Within PBE, La₄N₂Se₃ (Pnnm, #58) is found to have a unit cell volume (Z = 2) of 473.5 Å³.

Within PBEsol, InBiTe2 (R3m) is found to have a unit cell volume (hexagonal axes) of 397.2 Å³, a number of formula units Z of 3 and a volume per atom of 33.10 Å³.

Mn4CP (I422) was studied in SevenNet-l3i5 (machine-learned potential), where its unit cell volume equals 121.0 Å³ and its number of atoms in the cell equals 12.

Within PBEsol, HfTa5Mo4 (P4/mmm) is found to have a unit cell volume of 169.3 Å³ and a number of formula units Z of 1.

Within r²SCAN+rVV10, hexagonal cesium magnesium chloride (P6₃/mmc, #194) is found to have a unit cell volume of 272.5 Å³, a number of atoms in the cell of 10 and a volume per atom of 27.25 Å³.

Within rev-vdW-DF2, PbFCl-type calcium hydride bromide is found to have a unit cell volume (Z = 2) of 115.8 Å³.

copper indium telluride (CuInTe₂) (I4̄2d, #122) was studied in PBE, where its unit cell volume equals 500.7 Å³, its number of atoms in the cell equals 16 and its volume per atom equals 31.30 Å³.

Zr₂TaIn (P4/mmm, #123) was studied in PBEsol, where its unit cell volume equals 82.40 Å³ and its number of atoms in the cell equals 4.

Sr2RuSnO6 (I4/m) was studied in LDA, where its unit cell volume equals 246.4 Å³ and its number of formula units Z equals 2.

Within PBEsol, Sr₃CaCd₄O₈ (Pm, #6) is found to have a unit cell volume of 234.0 Å³ and a number of formula units Z of 1.

Within LDA, Föppl-structure lithium peroxide is found to have a unit cell volume (8 atoms) of 60.83 Å³ and a volume per atom of 7.604 Å³.

TiGe₃O₈ (Cmmm, #65) was studied in rigid-ion Morse (force field), where its unit cell volume (24 atoms) equals 231.8 Å³.

Within PBEsol, ScHf₃ZrAlN₂ (P3m1, #156) is found to have a unit cell volume of 132.1 Å³, a number of formula units Z of 1 and a volume per atom of 16.51 Å³.

Within PBE, KLiPt₃ (P6̄m2, #187) is found to have a unit cell volume of 106.4 Å³ and a number of atoms in the cell of 5.

Within MACE-MPA-0 (machine-learned potential), CsBiO₂ (R3̄m, #166) is found to have a unit cell volume (hexagonal axes) of 247.8 Å³ and a number of atoms in the cell of 12.

ditantalum nitride (Ta₂N) (P3̄m1, #164) was studied in r²SCAN, where its unit cell volume equals 40.05 Å³ and its number of atoms in the cell equals 3.

B2 nitinol was studied in EAM (force field), where its unit cell volume equals 28.30 Å³ and its number of formula units Z equals 1.

ZrRuRhZn (Pmmm, #47) was studied in PBEsol, where its unit cell volume equals 59.64 Å³ and its number of atoms in the cell equals 4.

Within r²SCAN, YHf₂Au₇ (P4/nmm, #129) is found to have a unit cell volume of 379.8 Å³, a number of atoms in the cell of 20 and a volume per atom of 18.99 Å³.

Within r²SCAN, BeHgS₂ (Pmc2₁, #26) is found to have a unit cell volume of 155.2 Å³ and a number of formula units Z of 2.

RuIr₁₁ (Cmmm, #65) was studied in r²SCAN, where its unit cell volume equals 339.4 Å³, its number of atoms in the cell equals 24 and its volume per atom equals 14.14 Å³.

MgZnGeO₄ (Imma, #74) was studied in rigid-ion Morse (force field), where its unit cell volume (28 atoms) equals 290.6 Å³.

Within PBEsol, CaYb (Pmmn, #59) is found to have a unit cell volume (8 atoms) of 311.3 Å³.

AlB₅P₅N (P31m, #157) was studied in PET-MAD-S 1.6 (machine-learned potential), where its unit cell volume (Z = 1) equals 141.4 Å³.